Computed values

At the MACE-MPA-0 (machine-learned potential) level, tetragonal SrCaMn2O6 (P4/mmm) (remark: not the ground state) shows a cell volume V (10 atoms) of 113.1 Å³.